When HfWN2 in P-6m2, #187 is calculated with DFT (LDA), the cell volume (Z = 1) is 42.26 Å³ and the volume per atom is 10.56 Å³.
We ran DFT-r2SCAN on NaLaCo2O5 in P2_1/m, #11 and found that its conventional cell volume is 403.2 Å³, its number of formula units Z is 4 and its volume per atom is 11.20 Å³.
When Au2CuSn in P4mm, #99 is calculated with DFT (LDA), the unit cell volume is 68.01 Å³ and the number of atoms in the cell is 4.
When ordered Ta0.5Nb0.5P in Imm2, #44 is calculated with DFT-PBEsol, the cell volume V (8 atoms) is 124.0 Å³.
When MgMnZrS4 in Imma, #74 is calculated with DFT-r2SCAN, the unit-cell volume is 603.7 Å³, the number of atoms in the cell is 28 and the volume per atom is 21.56 Å³.
We ran DFT-PBEsol on ZrTa5C6 in P-3m1, #164 and found that its cell volume is 134.7 Å³ and its number of atoms in the cell is 12.
When MgSc5Se6 in C2/m, #12 is calculated with DFT-r2SCAN, the unit cell volume (Z = 2) is 489.2 Å³.
We ran DFT-HSE06 on BaAgNaSe2 in Cmme, #67 and found that its unit cell volume is 543.2 Å³, its number of atoms in the cell is 20 and its volume per atom is 27.16 Å³.
We ran PBE+D3 on Sb2S3 in R-3m, #166 and found that its cell volume (hexagonal axes, 15 atoms) is 367.5 Å³.
We ran DFT-HSE06 on ZrAgGa2 in P4/mmm and found that its volume of the unit cell is 70.52 Å³, its number of formula units Z is 1 and its volume per atom is 17.63 Å³.
We ran PET-OMat-S (machine-learned potential) on Ti3TaSi8 in Cm, #8 and found that its unit-cell volume is 349.3 Å³ and its number of formula units Z is 2.
We ran MACE-MPA-0 (machine-learned potential) on Sc2TaNbO8 in Immm, #71 and found that its unit cell volume (24 atoms) is 293.7 Å³.
When La6MgIn in P4/mmm is calculated with DFT-r2SCAN, the unit cell volume is 266.2 Å³ and the number of formula units Z is 1.
We ran DFT-r2SCAN on SnHg2Se2Te in Imm2, #44 (remark: doubtful: it relaxed to a cell whose proportions differ from the given one's by over 8%) and found that its cell volume V (12 atoms) is 367.5 Å³.
When In4AlN2As3 in R3m, #160 is calculated with MS1, the unit cell volume (hexagonal axes) is 658.1 Å³, the number of formula units Z is 3 and the volume per atom is 21.94 Å³.
We ran PBEsol+D3(BJ) on CsRbLi4As2 in Pmm2 and found that its volume of the unit cell is 189.7 Å³ and its number of formula units Z is 1.
When NaGe in I4_1/acd, #142 is calculated with SevenNet-l3i5 (machine-learned potential), the unit cell volume (32 atoms) is 991.3 Å³.
When TiGeSi in Fdd2, #43 is calculated with PET-OMAD-S (machine-learned potential), the unit-cell volume (24 atoms) is 350.9 Å³.
We ran PBEsol+U on cubic SrHfO3 in Pm-3m, #221 and found that its cell volume V (Z = 1) is 69.22 Å³.
We ran DFT-r2SCAN on KRaGdWO6 in F-43m and found that its unit cell volume (40 atoms) is 602.4 Å³.
We ran DFT-r2SCAN on Cd3Zn2S2Te3 in R3m, #160 and found that its unit cell volume (hexagonal axes) is 856.0 Å³, its number of atoms in the cell is 30 and its volume per atom is 28.53 Å³.
When AuAg2In in P3m1, #156 is calculated with PET-OMat-S (machine-learned potential), the unit cell volume is 78.47 Å³ and the number of atoms in the cell is 4.
We ran r2SCAN+rVV10 on PHSF2 in P2_1/c, #14 and found that its cell volume V (Z = 4) is 315.6 Å³.
We ran r2SCAN+U on LiNbO3-type MnSnO3 and found that its conventional cell volume (hexagonal axes) is 354.6 Å³ and its number of formula units Z is 6.
We ran DFT-PBE on TaWCo6 in P-6m2 and found that its cell volume (Z = 1) is 94.13 Å³.
When Ni3Ga2Al in P4/mmm, #123 is calculated with DFT-r2SCAN, the unit-cell volume is 71.10 Å³ and the number of formula units Z is 1.
When RuCoSi in P4/nmm, #129 is calculated with DFT-r2SCAN (remark: doubtful), the cell volume V is 72.98 Å³, the number of atoms in the cell is 6 and the volume per atom is 12.16 Å³.
When HfTe3 in Pmmn, #59 is calculated with rev-vdW-DF2, the cell volume V is 233.2 Å³, the number of atoms in the cell is 8 and the volume per atom is 29.15 Å³.
When Ag13Au3 in Amm2, #38 is calculated with DFT-r2SCAN, the unit cell volume (Z = 2) is 554.2 Å³.
We ran DFT-r2SCAN on SrPbS2 in P4/nmm, #129 and found that its unit cell volume (Z = 2) is 217.3 Å³.
When Ga3AlSb4 in Amm2, #38 is calculated with mBEEF, the volume of the unit cell is 465.1 Å³ and the number of formula units Z is 2.
We ran r2SCAN+U+rVV10 on Mg4Co8Si16O39(CN)F9 in P1, #1 and found that its volume of the unit cell (78 atoms) is 1080 Å³.